Calculated properties

* CaSr₄Se₃S₂ (space group Cm): PET-OMat-S (machine-learned potential) (remark: without LO-TO splitting) highest zone-center phonon 219 cm⁻¹
* RbTlSn₂Cl₆ (space group R3): PBEsol (remark: without LO-TO splitting) highest zone-center phonon 248 cm⁻¹
* ordered YSe₁.₇₅S₀.₂₅ (space group P1): r2SCAN (remark: without LO-TO splitting) highest zone-center phonon 242 cm⁻¹
* SrGaAlTe₄ (space group P4/nbm): r²SCAN+rVV10 (remark: without LO-TO splitting) highest zone-center phonon 332 cm⁻¹
* La₃Au₃SbAs₂H₃ (space group R3): PBEsol (remark: without LO-TO splitting) highest zone-center phonon 1259 cm⁻¹
* GaAl₂B₂P₅ (space group R3m), fixed GaAl₂B₂As₅ cell: PBEsol (remark: without LO-TO splitting) highest zone-center phonon 681 cm⁻¹
* RbNa2H3 (space group Immm): MACE-MPA-0 (machine-learned potential) (remark: without LO-TO splitting) highest zone-center phonon 912 cm⁻¹
* Y₂MnO₂Se₂ (space group P4̄m2): r2SCAN (remark: without LO-TO splitting) highest zone-center phonon 537 cm⁻¹
* Mn₅Pt₄Au (space group P4/mmm): PET-OMat-S (machine-learned potential) (remark: not the ground state; without LO-TO splitting) highest zone-center phonon 241 cm⁻¹
* SiH3Br (space group Cmc21): r²SCAN+D3(BJ) (remark: without LO-TO splitting) highest zone-center phonon 2292 cm⁻¹
* BaCaPBr (space group R3̄m): PBEsol (remark: without LO-TO splitting) highest zone-center phonon 257 cm⁻¹
* VIr₃ (space group Pm3̄m): rVV10 (remark: without LO-TO splitting) highest zone-center phonon 176 cm⁻¹